Computed values

Ta₂ReS₂Se₄ (P3m1, #156) by r2SCAN+D3(BJ) → volume of the unit cell (Z = 1) 192.4 Å³
lanthanum iron zirconium sulfide (La₂FeZrS₆) (Fm3̄m, #225) by MACE-MPA-0 (machine-learned potential) → volume of the unit cell (Z = 4) 862.6 Å³
MgSn₂O₂(PO₄)₂ (Fdd2, #43) by DFT (r2SCAN) → volume of the unit cell (Z = 8) 1480 Å³
intermetallic PtNiGa₂ (P4/mmm, #123) by MACE-MPA-0 (machine-learned potential) (remark: doubtful: it relaxed to a cell whose proportions differ from the given one's by over 8%) → volume of the unit cell 55.52 Å³, number of atoms in the cell 4
δ-NbNi₃ by hybrid DFT (HSE06) → volume of the unit cell 95.53 Å³, number of atoms in the cell 8
intermetallic TiV₂Mn (Immm, #71) by DFT (PBEsol) → volume of the unit cell (Z = 2) 102.8 Å³
lead hafnium nitride (PbHfN₂) (Ima2, #46) by PET-OMat-S (machine-learned potential) → volume of the unit cell (16 atoms) 293.6 Å³
cerium manganese copper germanide (CeMnCuGe₂) (I4̄m2, #119) by DFT (r2SCAN) (remark: doubtful: the cell isn't fully relaxed) → volume of the unit cell 183.8 Å³, number of formula units Z 2
palladium chromium chloride (PdCrCl₆) (C2, #5) by r2SCAN+U → volume of the unit cell (Z = 2) 384.8 Å³, volume per atom 24.05 Å³
Bi3SbSTe5 (R3m) by rev-vdW-DF2 → volume of the unit cell (hexagonal axes) 977.5 Å³, number of formula units Z 3
titanium iron silicide (TiFe₆Si₆) (P6/mmm, #191) by DFT (r2SCAN) → volume of the unit cell (13 atoms) 159.1 Å³
scandium copper indium oxide (ScCu₂InO₄) (P3̄m1, #164) by DFT-LDA → volume of the unit cell 101.6 Å³, number of formula units Z 1